First-principles data

Formula  Space group  Method  Result
orthorhombic AsAu2Cs4P  Amm2, No. 38  DFT-HSE06  unit cell volume (16 atoms) 587.9 Å³
PbBr2  P42/mnm  AM05  cell volume 232.6 Å³; number of atoms in the cell 6
monoclinic HgMoO4  C2/c, No. 15  DFT-r2SCAN  volume of the unit cell 330.7 Å³; number of formula units Z 4
orthorhombic In2SSe  Pmma, No. 51  r2SCAN+rVV10  cell volume V 383.7 Å³; number of formula units Z 4
PON  I212121  DFT-r2SCAN  unit cell volume 148.6 Å³; number of formula units Z 4
orthorhombic Au2BaGeSe4  C222_1, No. 20  r2SCAN+rVV10  volume of the conventional unit cell (32 atoms) 863.7 Å³; volume per atom 26.99 Å³
CsVCl6  R-3  DFT (LDA)  cell volume V (hexagonal axes) 575.9 Å³; number of formula units Z 3
monoclinic AgCl7Rb2  C2/m, No. 12  DFT-r2SCAN  unit cell volume 607.7 Å³; number of atoms in the cell 20
triclinic S3Sb2  P-1, No. 2  r2SCAN+D3(BJ)  unit cell volume (Z = 4) 564.8 Å³; volume per atom 28.24 Å³
L12 Ni3Pt  Pm-3m, No. 221  PET-OMat-S (machine-learned potential)  volume of the conventional unit cell (Z = 1) 48.44 Å³
triclinic BeIr2O12Sr4Zn  P-1, No. 2  DFT-r2SCAN  conventional cell volume (Z = 1) 235.8 Å³
tetragonal GeIrLaN  P4/nmm, No. 129  DFT-r2SCAN  unit cell volume 139.8 Å³; number of formula units Z 2
cubic F3KPb  Pm-3m, No. 221  SevenNet-l3i5 (machine-learned potential)  conventional cell volume 113.5 Å³; number of atoms in the cell 5
Zr4Pd4SnGeSi2  Pm  DFT-r2SCAN  cell volume V 234.1 Å³; number of formula units Z 1
monoclinic Cd3MgTe4  C2/m, No. 12  DFT-PBEsol  unit cell volume 428.2 Å³; number of formula units Z 2
InAl3As4  Pmm2  DFT-PBEsol  volume of the conventional unit cell 192.8 Å³; number of atoms in the cell 8; volume per atom 24.11 Å³